Task: estimate the r2SCAN result for InGaAl2P4 (P-42m).
Answer: lowest optical-branch frequency at the BZ center (negative for an imaginary mode) 91.53 cm⁻¹

Q: What does PBEsol give for MoRuIrO6 (P3m1) (+1% biaxial (0001) strain at constant perpendicular cell length)?
A: The lowest optical-branch frequency at the BZ center (negative for an imaginary mode) is 144.1 cm⁻¹.

Task: estimate the r2SCAN result for PbCdSTe (Cm) (fixed PbGeSTe cell).
Answer: lowest optical-branch frequency at the BZ center (negative for an imaginary mode) 25.67 cm⁻¹

Q: What does PET-OMat-S (machine-learned potential) give for CeFeGe3 (I4mm) (at 7.5 GPa)?
A: The lowest optical-branch frequency at the BZ center (negative for an imaginary mode) is 111.7 cm⁻¹.

Q: What does PET-OMat-S (machine-learned potential) give for CaZn2AlSi (Imm2)?
A: The lowest optical-branch frequency at the BZ center (negative for an imaginary mode) is 103.7 cm⁻¹.

Q: What does PBEsol give for Ba2CoAuN (P4/mmm)?
A: The lowest optical-branch frequency at the BZ center (negative for an imaginary mode) is 33.98 cm⁻¹.

Task: estimate the HSE06 result for CaNi2Sn2O7 (I4/mmm) (remark: not the ground state).
Answer: lowest optical-branch frequency at the BZ center (negative for an imaginary mode) -118.6 cm⁻¹

Task: estimate the PET-MAD-S 1.6 (machine-learned potential) result for CaCu2GeSe4 (I-42m).
Answer: lowest optical-branch frequency at the BZ center (negative for an imaginary mode) 45.97 cm⁻¹

Q: What does PBEsol give for CuAu2Zn (P4/mmm)?
A: The lowest optical-branch frequency at the BZ center (negative for an imaginary mode) is 70.24 cm⁻¹.

Task: estimate the PET-MAD-S 1.6+D3(BJ) (machine-learned potential) result for H5NBr2 (Imm2) (fixed H5NCl2 cell).
Answer: lowest optical-branch frequency at the BZ center (negative for an imaginary mode) 65.36 cm⁻¹

Task: estimate the optPBE-vdW result for NbVAu2 (P4/mmm) (+0.75% biaxial strain parallel to (110)).
Answer: lowest optical-branch frequency at the BZ center (negative for an imaginary mode) 69.45 cm⁻¹

Task: estimate the PET-OMat-S (machine-learned potential) result for Li3Ba2SrAsSb2 (Amm2).
Answer: lowest optical-branch frequency at the BZ center (negative for an imaginary mode) 16.91 cm⁻¹

Q: What does PBEsol give for Ga4Se3S2 (C2/m)?
A: The lowest optical-branch frequency at the BZ center (negative for an imaginary mode) is 65.61 cm⁻¹.

Task: estimate the EAM (force field) result for CoPt4Ni (P4/mmm) (+0.75% [100] uniaxial strain).
Answer: lowest optical-branch frequency at the BZ center (negative for an imaginary mode) 58.46 cm⁻¹

Task: estimate the r2SCAN result for HfO2 (Pbca).
Answer: lowest optical-branch frequency at the BZ center (negative for an imaginary mode) 79.46 cm⁻¹, mean electronic dielectric constant ε∞ 4.160 and long-wavelength refractive index n∞ averaged over polarisation directions 2.039
As measured, HfO2 (phase not stated) has an electronic permittivity of 4 (from refractive index squared) and a refractive index of 1.95 (infrared).

Q: What does PBEsol give for PdPt5Ag2 (Immm) (+1.6% axial strain along [001] at fixed cross-section)?
A: The lowest optical-branch frequency at the BZ center (negative for an imaginary mode) is 73.27 cm⁻¹.